DFT results

According to DFT (r2SCAN), rhombohedral barium cyanamide has an in-plane (ab) electron effective mass of 0.74 m_0 and an electron effective mass m_e* along the c direction of 1.2 m_0.
According to DFT (r2SCAN), tetragonal Ni4 Pd3 V1 (No. 139) has a mean atomic volume of 12.4 Å³ per atom.
At the hybrid DFT (HSE06) level, SrN6 (Fddd) (at 5 GPa) shows a calculated band gap of 5.04 eV.
According to DFT (r2SCAN), trigonal Ba3 Ga2 Ge4 (No. 157) has a mean atomic volume of 27.9 Å³ per atom.
At the DFT (r2SCAN) level, tetragonal Ag2 Ca1 Y2 (No. 127) shows an electric field gradient V_zz at Ag of -6.52 ×10²¹ V/m² and an EFG asymmetry (Ag) of 0.76.
At the DFT (r2SCAN) level, tetragonal Ba4 F1 In2 (No. 139) shows an incompressibility of 23 GPa.
At the DFT (r2SCAN) level, the (001) surface of VAsO5 (P1) (remark: may be polar) shows a specific surface energy of 0.60 J/m².
At the DFT (r2SCAN) level, rhombohedral Cu1 Rh1 S2 (No. 160) shows an elastic constant C11 of 170 GPa, an elastic constant C12 of 75.1 GPa, an elastic constant C13 of 92.5 GPa, an elastic constant C33 of 239 GPa, an elastic constant C44 of 42.6 GPa and an elastic constant C14 of -1.0 GPa.
According to DFT (r2SCAN), tetragonal In1 Nb1 Rh2 (No. 123) has a width of the hyperbolic region of 0.00 eV and an avg. Im ε_inter for λ from 800 to 2500 nm of 31.
At the r2SCAN with HSE06 band edges level, a titanium vacancy (VTi) in tetragonal O5 S2 Tb2 Ti2 (No. 139) (remark: 4f levels left out) shows an E(3−/4−) - E_VBM of 0.46 eV and an E_CBM - E(3−/4−) of 1.44 eV.
At the DFT (r2SCAN) level, monoclinic Mo1 Nb2 Ti3 (No. 12) (spin-orbit: if heavy) shows a phonon-limited resistivity at 300 K along the most conductive direction (r2SCAN, with any spin-orbit correction) of 54.36 uOhm cm, a resistivity anisotropy ρ_max/ρ_min (r2SCAN, with any spin-orbit correction) of 1.66, a ρ_ph(77 K) from Ziman's formula (r2SCAN, with any SOC correction) of 10.62 uOhm cm, a temperature coefficient of the phonon-limited resistivity at 300 K (r2SCAN, with any spin-orbit correction) of 0.363 % per K, a τ_Drude (300 K, r2SCAN, SOC-corrected where applicable) of 4.8 fs and a Drude plasma frequency calculated with r2SCAN of 3.79 eV.
At the r2SCAN+rVV10 level, a film of orthorhombic BiTi8O7 (010) on hexagonal BaAgP (0001) (remark: this method failed a lab check: work of separation) shows a work of separation (WoS) of 1.00 J/m².
At the rev-vdW-DF2 level, trigonal Se8 Te2 Zr5 (No. 156) (-2% isotropic strain within the (0001) plane) shows a DOS near E_F (about ±0.4 eV) of 0.247 states/eV per atom, an elastic strain energy of 6.911 meV/atom and a half-trace of the in-plane stress tensor (compression negative) of -2.277 GPa.
According to HSE06+BSE, monoclinic Ag1 Ge1 O5 Ta1 (No. 15) has an E_b^exc of the direct-exciton ground state of 0.522 eV and a n at 589 nm including e–h interaction of 2.089.
At the r2SCAN+rVV10 level, amorphous Ge44Zr31Nb18Si7 oxide (remark: a learned potential made the glass) shows a mass density (ρ) of 4.38 g/cm³.
According to DFT-PBEsol, tungsten substituting for gold (WAu) in tetra-auricupride (AuCu) (substitution level 1/16) has an a-axis lattice constant of 2.809 angstrom, a c-axis lattice parameter of 3.593 angstrom, a mean distance between the dopant and its 12 nearest neighbours of 2.684 angstrom and a change in cell volume per atom of -0.164 %.
At the DFT (r2SCAN) level, the orthorhombic La1 Mg1 Rh1(0 0 1) surface (No. 62) (top layer La, then Rh) shows an isotropic surface stress f (tensile positive) of 1.1 N/m.
According to hybrid DFT (HSE06), Te substituting for Se in Mg2ZnSSe2 (Cmc21) (1 in 16) has a calculated widest band gap in the vicinity of the Fermi level of 3.399 eV and a calculated E_gap (HOMO-LUMO) of 3.399 eV.
According to revPBE, rhombohedral Ca3 Li1 O6 Os1 (No. 167) has a formation energy of -2.12 eV/atom.
At the r2SCAN+U level, KVOF3 (Pnma) shows a mean on-site interatomic force constant (IFC) for K of 40 N/m, a mean on-site interatomic force constant (IFC) for V of 569 N/m, a mean on-site interatomic force constant (IFC) for O of 285 N/m and a mean on-site interatomic force constant (IFC) for F of 126 N/m.
According to r2SCAN+rVV10 with HSE06 band edges, a cubic indium arsenide (110)/cubic YAG (110) junction has a hole barrier from InAs into Y3Al5O12 of 3.16 eV and an electron barrier from Y3Al5O12 into InAs of -2.79 eV.
According to r2SCAN+rVV10, P63/mmc Zr3Al3C5(0001) on Fm-3m LaSb(100) has a work of separation (WoS) of 1.36 J/m², a shortest interatomic distance across the interface of 2.72 angstrom and a ΔΦ (Zr3Al3C5 relative to LaSb) of -1.13 eV.
According to r2SCAN+DMFT at 600 K with a fixed double counting, hexagonal B3 Co4 Ni3 (No. 186) (double counting: fixed, bands: r2scan, kelvin: 600) has a proportion of states on the magnetic ions at the poorer edge of the DMFT band gap, defined as 0 if the gap is absent or set by a broad band of 0.00 %.
According to hybrid DFT (HSE06), orthorhombic As2 Cs1 Li4 Rb1 (No. 25) has a calculated band gap of 1.25 eV.
At the r2SCAN+rVV10 level, monoclinic Cu2 Mg1 S3 Se1 Si1 (No. 8) shows an incompressibility of 80 GPa.
At the SCAN+rVV10 level, the tetragonal Pd1 Sr2(1 0 0) surface (No. 140) (thickness t = 14.9 Å) shows a work function φ of 2.50 eV.
At the rev-vdW-DF2 level, orthorhombic As1 Bi1 Se3 (No. 62) shows a mean atomic volume of 26.6 Å³ per atom.
According to SevenNet-l3i5 (machine-learned potential), tetragonal Mo2 Rh1 Ta3 (No. 123) (remark: without LO-TO splitting) has a highest Γ-point phonon frequency of 177 cm-1.
According to DFT (r2SCAN), monoclinic Nb1 Sc2 (No. 12) (remark: metallic, and in good metals electrons carry most of the heat) has a bulk-to-shear modulus ratio of 2.07, a speed of longitudinal sound waves of 5.37 km/s, a transverse wave speed c_T of 2.91 km/s, an average acoustic velocity of 3.25 km/s, a Debye temperature of 346 K and a minimum lattice thermal conductivity κ_min of 0.80 W/mK.
According to r2SCAN + spin-orbit coupling, monoclinic Ba1 Sb2 (No. 11) (remark: The undoped crystal's own electrons and holes change the coefficient by 10 μV/K or more up to 10²⁰ per cm³ at 300 K, up to 10²⁰ at 600 K and up to 10²⁰ at 900 K, and the second set's often at heavier doping and lower temperature too. Those values, of which some even have their sign reversed, hang on the overlap, and on giving electrons and holes the same relaxation time. r2SCAN can close a real gap. HSE06 gives these bands no gap) has an undoped electrical conductivity over relaxation time along the third principal axis at 300 K of 5.3 ×10¹⁸ per Ω m s, an undoped electrical conductivity over relaxation time along the third principal axis at 600 K of 5.5 ×10¹⁸ per Ω m s and an undoped electrical conductivity over relaxation time along the third principal axis at 900 K of 7.1 ×10¹⁸ per Ω m s.
According to r2SCAN+rVV10, YCu5O4 (P2/c) has a mean atomic volume of 13.1 Å³ per atom.
According to hybrid DFT (HSE06), rhombohedral cadmium hafnate (No. 148) has a calculated minimum direct band gap of 4.722 eV.